First-principles data

Mn₆FePt [P4/mmm, tetragonal] by DFT (r2SCAN) → Js 1.02 T, spin polarization at EF -35 %
VSb(SeO₃)₄ [P2₁/c, monoclinic] by DFT (r2SCAN) → Js 0.088 T
Tl₃MnSe₄ [I4̄3m, cubic] by r2SCAN+rVV10 → Js 0.10 T, spin polarization at EF 100 %
ScNi₄Cu [F4̄3m, cubic] by DFT (r2SCAN) → Js 0.14 T, spin polarization at EF -36 %
CsScVBr6 [P312] by r2SCAN+U+rVV10 → Js 0.11 T
LiNpCl₅ [C2/c, monoclinic] by r2SCAN+U → Js 0.16 T
Ag₂PbCuBr₆ [P1, triclinic] by r2SCAN+U+rVV10 → Js 0.040 T, spin polarization at EF -55 %
FeB [I4₁/amd, tetragonal] by DFT (r2SCAN) → Js 1.52 T, spin polarization at EF -39 % [observed: FeB (FeB type, Pnma): saturation moment per atom = 0.56 μB (bulk magnetic measurements)]
Ba₂EuV₂O₈ [R3̄m, rhombohedral] by DFT (r2SCAN) → Js 0.41 T
MgNi₉Al₂ [P4/mmm, tetragonal] by DFT (r2SCAN) → Js 0.28 T, spin polarization at EF -57 %
KBiVBr₆ [P3̄1c, trigonal] by r2SCAN+U+rVV10 → Js 0.12 T
Rb₄Cu₃Cl₁₀ [I4/mmm, tetragonal] by r2SCAN+rVV10 → Js 0.026 T, spin polarization at EF -22 %